First-principles data

SmRe4Si2 in P42/mnm by r2SCAN -> DOS at EF with SOC 0.50 per eV per atom
Ir2FeSi in P4/mmm, tetragonal by r2SCAN -> DOS at EF with SOC 0.33 per eV per atom, SOC-corrected cohesive energy 5.90 eV/atom